Br6 Na2 Ta1 (Fm-3m) by DFT-LDA => volume of the unit cell (36 atoms) 982.2 Å³
Ca1 Ga2 Mg1 Mn1 (P4/mmm) by PET-OMat-S (machine-learned potential) => cell volume V (5 atoms) 107.1 Å³
P4 Ru1 (C222₁) by HSE12s+SOC => unit cell volume (Z = 4) 304.3 Å³, volume per atom 15.21 Å³
Fe2 Mg1 Pb2 S5 (R3m) by DFT (PBEsol) => volume of the unit cell (hexagonal axes) 571.2 Å³, number of atoms in the cell 30
Ba7Ca8AgO16 (Pm) by r2SCAN meta-GGA => cell volume V (Z = 1) 556.8 Å³
Tb2Rh4Ga3 (Cmce) by r2SCAN meta-GGA => unit cell volume (36 atoms) 611.3 Å³
RbLuMnTe3 (Cmcm) by r2SCAN+rVV10 => unit cell volume (Z = 4) 800.2 Å³
Br1 S4 Sb2 Sc1 (C2/m) by PET-MAD-S 1.6 (machine-learned potential) => volume of the unit cell 389.1 Å³, number of formula units Z 2